compound & space group & theory & total magnetic moment per formula unit [μB] \\
\hline
MnIrBr6 & #148 & r2SCAN+rVV10 & 0.00 \\
Hf3SbAs2 & P63/mmc & r²SCAN & 0.00 \\